DFT results

HSE06 gives HgAgSI in P2_12_12_1, orthorhombic a drain-induced barrier lowering of the n-type transistor of 69 mV/V, a mobility of electrons along the channel of 53.7 cm²/(V s), a rate at which polar phonons scatter the channel's electrons of 144.2 per ps and a subthreshold swing of the n-type transistor of 72 mV per decade.